[r2SCAN+rVV10] As2 Ba1 In2 (P6_3/mmc, hexagonal): real dielectric function ε_1(633 nm) = 18, Im(ε) at 633 nm = 4.5
[r2SCAN] HfSn2 (Fddd): real dielectric function ε_1(633 nm) = 4.6, Im(ε) at 633 nm = 23
[r2SCAN] Au1 Ba2 Ge1 Ir1 (P4/nmm, tetragonal): real dielectric function ε_1(633 nm) = 0.26, Im(ε) at 633 nm = 11
[r2SCAN] Ca2 Ge2 Ir1 (P4/mbm, tetragonal): real dielectric function ε_1(633 nm) = 7.2, Im(ε) at 633 nm = 17
[r2SCAN] Ba5 Bi1 Ga5 (P-6m2, hexagonal): real dielectric function ε_1(633 nm) = 0.59, Im(ε) at 633 nm = 18
[r2SCAN] Rh5 Sc1 (Cmmm, orthorhombic): real dielectric function ε_1(633 nm) = -17, Im(ε) at 633 nm = 33
[r2SCAN] Bi1 P2 Sc4 (Cmcm, orthorhombic): real dielectric function ε_1(633 nm) = 11, Im(ε) at 633 nm = 12
[r2SCAN] Hf1 Ni1 Sb1 (P-6m2, hexagonal): real dielectric function ε_1(633 nm) = 8.6, Im(ε) at 633 nm = 15
[r2SCAN] Cu4 Ni1 Zn15 (P4/mmm, tetragonal): real dielectric function ε_1(633 nm) = -20, Im(ε) at 633 nm = 21